Computed values

## FeV3N4 (P-6m2)
r²SCAN results
net moment per formula unit: 0.00 μB

## Co5O8 (F-43m)
PBEsol results
net moment per formula unit: 4.99 μB

## Ni13CoIr2 (P4/mmm)
r²SCAN results
remark: another spin order may be lower
net moment per formula unit: 10.95 μB

## monoclinic Li2CO3 (lithium carbonate) (Cc)
r²SCAN results
net moment per formula unit: 0.00 μB

## Ca3Cu2S2F4 (I4/mmm)
optB86b-vdW results
net moment per formula unit: 0.00 μB

## GePSe (Pnna)
HSE06+D3 results
net moment per formula unit: 0.00 μB

## trigonal Rb2C6H (P-3m1)
r2SCAN+rVV10 results
net moment per formula unit: 0.00 μB

## Cs2CuCl4 (Pnma)
r2SCAN+rVV10 results
net moment per formula unit: 0.50 μB

## tetragonal FeRuCo3Ni3 (P-4m2)
PBE results
remark: another spin order may be lower
net moment per formula unit: 10.26 μB

## rhombohedral Ca4CoO6 (R-3c)
r2SCAN+U results
net moment per formula unit: 0.00 μB

## rhombohedral LiCaLaIr3 (R3m)
r²SCAN results
remark: the magnetic order is undecided
net moment per formula unit: 0.7 μB

## hexagonal YFe5 (P6/mmm)
WC results
net moment per formula unit: 8.79 μB